Simulation summary

crystal; space group; theory; result
Ag3Au3In; P63/m; r²SCAN; "unit-cell volume 250.6 Å³; number of formula units Z 2; volume per atom 17.90 Å³"
Mo₂RhCu intermetallic; Pmmm; r²SCAN; "volume of the unit cell 56.37 Å³; number of formula units Z 1; volume per atom 14.09 Å³"
In2AlGaSb3As; Amm2; LAK; "unit cell volume 512.7 Å³; number of formula units Z 2"
Pb₂SiGe₅; Cm; r²SCAN; "cell volume V 426.0 Å³; number of formula units Z 2"
Zr5In2Sn; I4/mmm; PET-OMat-S (machine-learned potential); "unit-cell volume 356.7 Å³; number of atoms in the cell 16"
yttrium copper lead sulfide (YCuPbS₃); P2₁/m; SG4; "unit-cell volume 248.1 Å³; number of atoms in the cell 12"
TiCu₃Al₂ intermetallic; P4/mmm; HSE06; "unit-cell volume 81.65 Å³; number of formula units Z 1"
KNaBi₈O₁₂I₂; Immm; PBE; "conventional cell volume 1302 Å³; number of formula units Z 2"
CdBe5S4Te2; P3m1; r²SCAN; unit-cell volume (12 atoms) 226.0 Å³
indium gallium antimonide (InGa₂Sb₃); I-4m2; PBEsol; "cell volume (12 atoms) 366.5 Å³; volume per atom 30.54 Å³"
ScV₂Al₂₀ intermetallic; Fd-3m; r²SCAN; "unit cell volume 2938 Å³; number of atoms in the cell 184; volume per atom 15.97 Å³"
cesium iron fluoride (CsFeF₄); P4/mmm; HSE06; volume of the conventional unit cell (Z = 1) 103.5 Å³
hafnium molybdenum oxide (HfMoO₅); Pm; MACE-MPA-0 (machine-learned potential); unit cell volume (7 atoms) 101.9 Å³
Li₂In₂SiS₆; Cc; vdW-DF2; volume of the conventional unit cell (Z = 4) 1050 Å³
HgCdSeTe; Pmm2; SCAN; cell volume (4 atoms) 126.7 Å³
rhodium copper germanide (Rh₂CuGe); Fm-3m; vdW-DF3-opt2; unit-cell volume (Z = 4) 210.3 Å³
Fe(OH)₃·H₂O; P1; r2SCAN+U+rVV10; unit cell volume (20 atoms) 141.2 Å³
TiVB₂P; P3m1; r²SCAN; "cell volume V 51.90 Å³; number of formula units Z 1; volume per atom 10.38 Å³"
FePdPt₃ intermetallic; Cm; HSE06; "unit cell volume 148.0 Å³; number of formula units Z 2; volume per atom 14.80 Å³"
smithsonite (zinc carbonate); -; PBE; unit cell volume (hexagonal axes, 30 atoms) 291.8 Å³
MgHg2Te3; Cmc21; r²SCAN; "volume of the conventional unit cell 838.3 Å³; number of atoms in the cell 24; volume per atom 34.93 Å³"
PtAg₂Zn₆ intermetallic; C2/c; r²SCAN; "unit cell volume 535.3 Å³; number of atoms in the cell 36"
Ni₃Al₄ intermetallic; C2/m; PBEsol; unit cell volume (14 atoms) 196.4 Å³
U₃Sb₂Te; P-3m1; r2SCAN+rVV10; unit cell volume (6 atoms) 186.0 Å³